Simulation summary

We ran HSE03 on a neutral N interstitial ($\mathrm{N_{i}}$) in Sn$_2$CuPd$_5$ (space group Pbam, No. 55) (calculated in a cell of 32 atoms) and found that its average DOS within approximately ±0.4 eV of the Fermi level is 0.296 states/eV per atom.

When Hf$_6$NO (space group P$\bar{3}$, No. 147) (under biaxial strain of +2% in the (0001) plane, other dimensions fixed) is calculated with PBEsol, the average DOS within approximately ±0.4 eV of the Fermi level is 0.572 states/eV per atom, the strain energy E$_s$ is 15.07 meV atom⁻¹ and the mean in-plane stress (negative in compression) is 6.810 GPa.

When W$_3$C (space group Pnma, No. 62) is calculated with r2SCAN+rVV10, the average DOS within approximately ±0.4 eV of the Fermi level is 0.391 states/eV per atom.

We ran PBEsol on PtPdZnSi$_2$ (space group C2, No. 5) and found that its average DOS within approximately ±0.4 eV of the Fermi level is 0.298 states/eV per atom, its ω$_{max}$(Γ) of the simulation cell is 419.1 1/cm and its energy of mixing ΔE$_{mix}$ (reference states: ZnPt$_2$Si$_2$ and ZnPd$_2$Si$_2$, both in space group C2/m) is -6.158 meV atom⁻¹.

We ran r2SCAN+SOC on Lu$_2$Br$_5$ (space group P2$_1$/m, No. 11) (under uniaxial strain of +3% in the [010] direction, other dimensions fixed) (remark: doubtful: the average over energy may be far from the value at the Fermi level itself, and can even change the other way) and found that its average DOS within approximately ±0.4 eV of the Fermi level is 0.370 states/eV per atom.

We ran r2SCAN on Sc2NiB4 (space group Ibam) (on the lattice of Sc2NiC4) and found that its average DOS within approximately ±0.4 eV of the Fermi level is 0.423 states/eV per atom.

We ran SOGGA on a Zn substitutional on Al ($\mathrm{Zn_{Al}}$) (8-fold site) in Al$_3$Ni$_4$Hf (space group R$\bar{3}$m, No. 166) (1 in every 12 substituted) and found that its average DOS within approximately ±0.4 eV of the Fermi level is 0.534 states/eV per atom.

We ran mBEEF on a La substitutional on Mo ($\mathrm{La_{Mo}}$) in WC-type MoN (La doping level: 25%) and found that its average DOS within approximately ±0.4 eV of the Fermi level is 0.340 states/eV per atom.